Calculated properties

triclinic C8H16Cl2N2OPtS [P-1, No. 2] | r²SCAN+rVV10 | cohesive energy with spin-orbit coupling 4.19 eV/atom
Rb2Na2IrO4 [P21/c] | r2SCAN | cohesive energy with spin-orbit coupling 3.79 eV/atom
tetragonal HfZrFe2Ir2Al2 [P-4m2, No. 115] | r2SCAN | cohesive energy with spin-orbit coupling 5.77 eV/atom
hexagonal Ca3Ir(CN)3 [P63/m, No. 176] | r2SCAN | cohesive energy with spin-orbit coupling 5.74 eV/atom
monoclinic Li2ScIrO6 [P21/c, No. 14] | r2SCAN | cohesive energy with spin-orbit coupling 4.94 eV/atom
cubic HfP2O7 [Pa-3, No. 205] | r2SCAN | cohesive energy with spin-orbit coupling 6.13 eV/atom
Ni2Pt6B [Fm-3m] | r2SCAN | cohesive energy with spin-orbit coupling 5.20 eV/atom